{"formula": "tetragonal Zn₇IrSr₂", "sg": "P4̄m2, no. 115", "xc": "r2SCAN meta-GGA", "σ_abs/V for a small spherical nanoparticle in water at λ = 400–700 nm [μm²/μm³]": 24, "σ_abs/V for a small spherical nanoparticle in water at λ = 700–1350 nm [μm²/μm³]": 3.8}
{"formula": "tetragonal K₂NaOCl", "sg": "P4/mbm, no. 127", "xc": "r2SCAN meta-GGA", "remark": "doubtful", "volume [Å3/atom]": 24.0}
{"formula": "monoclinic In₂K₂GeO₆", "sg": "C2/m, no. 12", "xc": "r2SCAN shifted to the HSE06 gap", "index of refraction at 589 nm for light polarized perpendicular to the ab-plane": 1.76, "refractive index for 589 nm light polarised parallel to the b-axis": 1.85, "na(589 nm)": 1.85}
{"formula": "Pb2Zn3Se3Te2", "sg": "R3m", "case": "on the lattice of Cd2Zn3Se3Te2", "xc": "HSE06 hybrid DFT", "nearest-neighbor distance averaged over all atoms [Å]": 2.541, "average distance from the Pb site to its 4 nearest neighbors [Å]": 2.897}